When As2BiLa4Sb (#10) (uniaxial [100] strain of +1.2%) is calculated with GGA-PBEsol, the volume is 31.4 Å³/atom.
We ran r²SCAN on Mo52Ta26Si22 glass (remark: a learned potential made the glass) and found that its density is 10.7 g/cm³.
When B2Fe4Hf (#136) is calculated with r²SCAN, the states at the Fermi level is 0.48 per eV per atom.
We ran r²SCAN+rVV10 on Sc5Si6 (#65) and found that its net moment is 0.00 μB/atom.
We ran r²SCAN on Hf3Cu4 (I4/mmm) and found that its permittivity at 633 nm (ε1) is 6.2 and its permittivity at 633 nm (ε2) is 23.
We ran HSE on LaMg2N4Nb (#121) and found that its computed least direct gap is 3.81 eV and its computed band gap with spin-orbit coupling is 3.65 eV.
When Cr2(PO4)Br (P21/c) is calculated with r²SCAN+U shifted to the HSE06 gap, the onset of direct absorption at 1 per μm is 3.59 eV, the computed onset above band gap is 0.03 eV, the onset of direct absorption at 10 per μm is 5.62 eV, the direct absorption at 589 nm is 0.00 per μm and the efficiency of an ideal solar cell 0.5 μm thick by direct absorption is 0.7 %.
We ran r²SCAN+rVV10 on Sc2S3-type Lu2Se3 (600 K) and found that its lattice thermal conductivity (a) is 1.6 W/(m K), its lattice thermal conductivity (b) is 1.6 W/(m K) and its lattice thermal conductivity (c) is 1.6 W/(m K).
We ran r²SCAN on Sc3O3(AsO4) (R3m) and found that its mean electron mass is 2.10 m_e.
When amorphous Zr72Fe28 is calculated with r²SCAN (remark: a learned potential made the glass), the density is 6.810 g/cm³, the mean coordination is 12.344, the mean bond length is 3.049 Å and the formation energy is 0.102 eV/atom.
We ran HSE06 with r²SCAN's spin-orbit shift on PtSTe on WSe2 and found that its computed lower sheet's gap is 1.72 eV and its computed upper sheet's gap is 1.23 eV.
We ran HSE on LiRaVF6 (C2) and found that its sizes of the largest moments within atomic spheres (V) is 1.54 μB.
When Tl2TiCl6 (Fm-3m) is calculated with HSE, the computed least direct gap is 3.23 eV, the computed band gap with spin-orbit coupling is 2.97 eV and the computed least direct gap with spin-orbit coupling is 3.22 eV.
We ran r²SCAN+rVV10 on GdI4Tl (#2) and found that its sizes of spin moments (with spin-orbit coupling, Gd) is 6.99 μB and its net spin moment (with spin-orbit coupling) is 6.98 μB per formula unit.
When B19 VPt (Pmma) is calculated with r²SCAN, the vibrational free energy (50 K) is 32 meV/atom, the vibrational free energy (100 K) is 29 meV/atom, the vibrational free energy (200 K) is 12 meV/atom, the vibrational free energy (298 K) is -16 meV/atom, the vibrational free energy (600 K) is -144 meV/atom and the vibrational free energy (1000 K) is -373 meV/atom.
We ran r²SCAN + spin-orbit coupling on hole transport in AgBaSe2TeY (#63) and found that its highest power factor over relaxation time (300 K) is 4.5 ×10¹⁰ W/(m K² s), its highest power factor over relaxation time (600 K) is 12 ×10¹⁰ W/(m K² s) and its highest power factor over relaxation time (900 K) is 19 ×10¹⁰ W/(m K² s).
When IrO6TeTl (#74) is calculated with r²SCAN (remark: With all its spins parallel, the crystal lies 49 meV per spin above this order in r2SCAN, which is far more than in the model. So its spins don't follow the model, and none of these values can be relied on), the mean spins with what they induce (Ir) is 1.61 μB.
We ran HSE on Mg2S3Zn (#9) and found that its computed least direct gap is 4.14 eV.
We ran r²SCAN with HSE06 band edges on a vacancy on the germanium sublattice (V_Ge) in ternary skutterudite Ge3Ir2S3 (18f site at (0.02, 0.18, 0.34), most favorable growth conditions for the defect) and found that its formation energy with Fermi level at valence band top (charge +1) is 3.35 eV, its formation energy with Fermi level at valence band top (charge 0) is 2.90 eV, its formation energy with Fermi level at valence band top (charge -1) is 3.14 eV, its formation energy with Fermi level at valence band top (charge -2) is 3.80 eV, its formation energy with Fermi level at valence band top (charge -3) is 5.06 eV and its formation energy with Fermi level at valence band top (charge -4) is 6.68 eV.
When NbP2Y (#166) is calculated with r²SCAN, the density of states within about 0.2 eV of the Fermi level is 0.365 states/eV per atom, the mean Fermi velocity is 4.603 10⁵ m/s, the Drude plasma energy (mean over directions) is 3.503 eV, the Drude plasma energy (in the basal plane) is 3.720 eV, the Drude plasma energy (along c) is 3.022 eV and the resistivity times mean free path, ρλ (mean over directions) is 19.97 10⁻¹⁶ Ω m².
When ordered InGaS2.5Se0.5 (#5) (uniaxial [100] strain of -4.5%) is calculated with SCAN0, the computed band gap is 1.96 eV.
We ran GGA-PBEsol on AsBaO6Ru (#149) (remark: not the ground state) and found that its net moment is 0.30 μB/atom.
We ran r²SCAN+rVV10 on KH7C3O3 (C2/m) and found that its mean Bader basin volume (K) is 18.3 Å³, its mean Bader basin volume (H) is 5.5 Å³, its mean Bader basin volume (C) is 6.6 Å³ and its mean Bader basin volume (O) is 14.4 Å³.
We ran r²SCAN+rVV10 on AsMnRb (#129) (300 K) and found that its lattice thermal conductivity (a) is 5.6 W/(m K), its lattice thermal conductivity (b) is 5.6 W/(m K) and its lattice thermal conductivity (c) is 1.6 W/(m K).
We ran r²SCAN+U on Fe2O6SrY (#31) and found that its field gradient Vzz (Fe) is -1.47 ×10²¹ V/m² and its field gradient's asymmetry (Fe) is 0.26.
We ran r²SCAN on interstitial Mg in amorphous HfO2 (mean over sites) (remark: the same calculation in HSE06 failed its lab check; a learned potential made the glass) and found that its transition level above valence band (+2/+1) is 3.72 eV, its transition level above valence band (+1/0) is 3.82 eV and its transition level above valence band (+2/0) is 3.77 eV.
When C16H18OS (#2) is calculated with r²SCAN+rVV10, the field gradient Vzz (O) is 16.2 ×10²¹ V/m², the field gradient's asymmetry (O) is 0.29, the quadrupole coupling size (O) is 10.0 MHz, the highest NQR line (O) is 2.96 MHz, the field gradient Vzz (S) is -18.7 ×10²¹ V/m² and the field gradient's asymmetry (S) is 0.34.
When FrAm2F8 (C2/m) is calculated with r²SCAN, the states at the Fermi level per eV per atom of its element (Am 6d) is 0.026, the states at the Fermi level per eV per atom of its element (Am 5f) is 4.37 and the states at the Fermi level per eV per atom of its element (F 2p) is 0.12.
When AlBa2O5Y (#14) is calculated with r²SCAN, the elastic constant (C46) is 0.5 GPa.
We ran r²SCAN+U+rVV10 on Rb2MnBr4 (I4/mmm) and found that its Neel temperature is 42 K, its mean field temperature is 106 K, its Curie Weiss temperature is -122 K, its magnon bandwidth is 11 meV and its fastest magnon speed is 6.3 km/s.
When AuLa3S7Sn (#173) is calculated with r²SCAN, the nearest neighbours (Sn–S) is 2.36 Å, the nearest neighbours (Au–S) is 2.43 Å and the nearest neighbours (La–S) is 2.93 Å.
We ran r²SCAN+rVV10 on ScTe2 (#71) and found that its elastic constant (C11) is 94.6 GPa, its elastic constant (C12) is 28.1 GPa, its elastic constant (C13) is 31.9 GPa, its elastic constant (C22) is 140 GPa, its elastic constant (C23) is 23.9 GPa and its elastic constant (C33) is 99.9 GPa.